Simulation summary

Formula	Space group	Functional	Volume of the conventional unit cell (hexagonal axes, Z = 6) [Å³]
YAuSTe	#166	PBEsol	587.5